DFT results

With vdW-DF2, we obtain for KOs2O6 (space group #227) a net magnetic moment of 0.00 μB per formula unit.
With r2SCAN+rVV10, we obtain for TiCu2Pd (space group #123) (remark: another spin order may be lower) a total magnetic moment of 1.59 μB per formula unit.
With rVV10, we obtain for NaFeO2 (space group #33) (remark: in its own antiferromagnetic order) a net magnetic moment of 0.00 μB/formula unit.
With DFT (PBEsol), we obtain for NaVSe2 (space group R-3m) a net moment of 2.0 μB/formula unit.